DFT results

Co$_{3}$FeVB$_{5}$ in #11; r²SCAN; net moment per formula unit 0.00 μB
Na$_{2}$Cl$_{2}$O$_{4}$ in #129; r²SCAN; net moment per formula unit 0.00 μB
NaIO4 in P21/c; r²SCAN; net moment per formula unit 0.00 μB
calcium scandium oxide in #62; r²SCAN; net moment per formula unit 0.00 μB
TlAgGd in #194; PBE; net moment per formula unit 7.30 μB
AgAlTe2 in I-42d; r²SCAN+rVV10; net moment per formula unit 0.00 μB
Fe$_{2}$O$_{6}$S in #140; r²SCAN+U; net moment per formula unit 0.00 μB
Cu$_{2}$CsGeF$_{8}$ in #12; r²SCAN; net moment per formula unit 1.00 μB
NbFeNiO$_{4}$F$_{2}$ in #6; r²SCAN+U; net moment per formula unit 0.00 μB
CoFeO3 in R-3; r²SCAN; net moment per formula unit 0.00 μB
AuURbTe$_{3}$ in #63; r²SCAN (remark: other calculations of this phase find no net moment); net moment per formula unit 2.00 μB
monoclinic PtVSe4 in C2/m; vdW-DF-cx (remark: another spin order may be lower); net moment per formula unit 1.21 μB
Sc2NiSi in Fm-3m; r²SCAN+rVV10; net moment per formula unit 0.00 μB
Cs2ZrF6 in P-3m1; r²SCAN; net moment per formula unit 0.00 μB
YHBr$_{2}$ in #194; r²SCAN+rVV10; net moment per formula unit 0.00 μB
ReHfSnS$_{6}$ in #156; PBEsol+SOC (remark: another spin order may be lower); net moment per formula unit 0.85 μB